Formula  Symmetry  Functional  μ₀M (noncollinearity allowed) [T]  Energy gain of the most stable spin configuration, collinear or otherwise, over ferromagnetic alignment [meV per magnetic atom]
Fe<sub>2</sub>GeO<sub>5</sub>  Pnnm  r2SCAN  0.00  332